According to r²SCAN, Sc5MoTcC7 (space group Amm2) has a ΔEf of -0.58 eV/atom. According to r2SCAN+rVV10, glassy Ga9Ge7Te84 (remark: a learned potential made the glass; this method failed its lab check; its conductivities tend to be low) has a harmonic Allen-Feldman heat conductivity at 300 K of 0.132 W m⁻¹ K⁻¹ and a thermal diffusivity coefficient at 300 K of 0.115 mm²/s. According to r²SCAN, Sc3IrGe3 (scandium iridium germanide) (space group Cmcm) has a L* (CIELAB colour) of 73, a redness (a*) of -2, a colour coordinate b* of 3 and a chroma (C*ab) of 3. According to r2SCAN+rVV10 with HSE06 band edges, Pm-3m HoTl(110) on Pnma SrTa2O6(001) (remark: this method failed a lab check: a barrier's change between two metals on one substrate; 4f levels left out) has an n-type Schottky barrier height of 0.211 eV and a p-type Schottky barrier height of 4.59 eV. According to vdW-DF3-opt1, Ag3P11 (silver phosphide) (space group Cm) (at 4.5 GPa) has a conduction-band effective mass of 0.47 mₑ. At the r²SCAN level, the Y-Cu-Au-Al compound Y2CuAuAl6 (space group P4mm) shows a 3p orbital population per Al atom (occupied states) of 2.3 and a centroid of the occupied Al 3p PDOS (EF = 0) of -3.38 eV. At the HSE level, TmTaO4 (space group P2/c) shows a high-frequency dielectric constant ε∞ of 4.12, a refraction index of 2.03, a birefringence δ of 0.077, a reflectivity below the band gap of 0.115 and a high-frequency polarizability α∞ of 8.64 Å³ per formula unit. At the r²SCAN level, Nb5Fe4P4 (niobium iron phosphide) (space group I4/m) shows a total magnetic moment per atom of 0.00 Bohr magnetons per atom. According to r²SCAN, Pd4Cu3Sb (palladium copper antimonide) (space group Pmma) has an imaginary part of the interband dielectric function at 3 eV of 10 and an imaginary part of the interband dielectric function at 5 eV of 5.5. According to r²SCAN, Re3Fe7Ni2Pd2 (space group P4mm) (on the lattice of Mn3Fe7Ni2Pd2) has a total magnetic moment per atom of 1.28 Bohr magnetons per atom. At the r²SCAN level, Ga15Sn8IrO32 (gallium tin iridium oxide) (space group P1) shows a bulk modulus B0 of 62 GPa. According to r²SCAN, the Y-Pd-Al compound Y2PdAl3 (space group P63/mmc) has a bulk modulus B0 of 95 GPa.